Simulation summary

scandium(III) oxide (R-3c); DFT (r2SCAN); cell volume V (hexagonal axes, Z = 6): 350.2 Å³; volume per atom: 11.67 Å³
Hf2GeSi3N8 (Cm); DFT (LDA); cell volume V (28 atoms): 286.3 Å³; volume per atom: 10.23 Å³
LuAgMg$_{3}$S$_{5}$ (Cm); HSEsol; cell volume V (20 atoms): 369.2 Å³
Zr2O (P-31m); DFT (r2SCAN); cell volume V: 143.0 Å³; number of atoms in the cell: 9; volume per atom: 15.89 Å³
Cs2RuF2I3Br (Fmm2); DFT (r2SCAN); cell volume V (36 atoms): 1379 Å³
AlPO4 (Imm2); DFT-PBE; cell volume V: 732.2 Å³; number of atoms in the cell: 36
Mn$_{13}$Co$_{2}$ (C2/m); DFT-PBEsol (remark: doubtful); cell volume V: 313.7 Å³; number of atoms in the cell: 30
rhombohedral nickel carbide; DFT (LDA); cell volume V (hexagonal axes, Z = 6): 222.5 Å³
LaYSc$_{2}$Zn$_{2}$In$_{2}$ (P-4m2); DFT (r2SCAN); cell volume V (8 atoms): 191.9 Å³; volume per atom: 23.98 Å³
cubic perovskite lead titanium oxide; DFT-PBEsol; cell volume V: 60.15 Å³; number of atoms in the cell: 5
δ-titanium dihydride; DFT (r2SCAN); cell volume V: 85.73 Å³; number of formula units Z: 4; volume per atom: 7.144 Å³
TaGe (F-43m); DFT-PBEsol; cell volume V: 194.0 Å³; number of atoms in the cell: 8
NbS2ICl (Cm); r²SCAN+rVV10; cell volume V: 514.4 Å³; number of formula units Z: 4
ZrTaRu$_{2}$ (Fm-3m); HISS; cell volume V: 258.5 Å³; number of atoms in the cell: 16
cubic strontium titanium oxide; rigid-ion Morse (force field); cell volume V: 60.36 Å³; number of atoms in the cell: 5
ZnFe2GeN4 (Pc); DFT (r2SCAN); cell volume V (Z = 2): 181.8 Å³
Sr2HfZrO6 (Pmna); MACE-MPA-0 (machine-learned potential); cell volume V: 283.6 Å³; number of formula units Z: 2
calcium peroxide (C2/c); DFT (r2SCAN); cell volume V (12 atoms): 151.8 Å³; volume per atom: 12.65 Å³
Hf2TaZrS8 (P3m1); vdW-DF-C09; cell volume V (12 atoms): 244.6 Å³; volume per atom: 20.39 Å³
C15 LuFe$_{2}$ (Fd-3m); hybrid DFT (HSE06); cell volume V (Z = 8): 415.7 Å³
BaSrRu$_{2}$O$_{6}$ (Amm2); MACE-MPA-0 (machine-learned potential); cell volume V: 263.8 Å³; number of formula units Z: 2; volume per atom: 13.19 Å³
FeGeF$_{6}$ (P-1); r²SCAN+U; cell volume V: 97.60 Å³; number of formula units Z: 1; volume per atom: 12.20 Å³
CdTiWO6 (P-31c); DFT-PBEsol; cell volume V: 216.9 Å³; number of atoms in the cell: 18
Ca$_{2}$SnTiO$_{6}$ (P4/mmm); MACE-MPA-0 (machine-learned potential); cell volume V: 126.1 Å³; number of formula units Z: 1
CuTlSe$_{2}$ (I-42d); MACE-MPA-0 (machine-learned potential); cell volume V (Z = 4): 425.4 Å³; volume per atom: 26.59 Å³
Ni$_{2}$HfGeO$_{6}$ (R3); r²SCAN+U; cell volume V (hexagonal axes, 30 atoms): 309.6 Å³
Lu$_{2}$In (P6$_{3}$/mmc); DFT (r2SCAN); cell volume V: 155.7 Å³; number of formula units Z: 2; volume per atom: 25.95 Å³
YLaSiGeO7 (P1); DFT (r2SCAN); cell volume V (Z = 1): 156.8 Å³; volume per atom: 14.25 Å³
LaLuSc$_{2}$Se$_{6}$ (P3m1); DFT-PBEsol; cell volume V: 246.4 Å³; number of atoms in the cell: 10
Ba$_{2}$ZrSnO$_{6}$ (Fm-3m); rigid-ion Morse (force field); cell volume V: 575.8 Å³; number of atoms in the cell: 40
Li$_{6}$PbSi$_{2}$ (P-3m1); DFT-PBEsol; cell volume V: 141.6 Å³; number of formula units Z: 1
CsYZnSe$_{3}$ (Cmcm); r²SCAN+rVV10; cell volume V (Z = 4): 710.9 Å³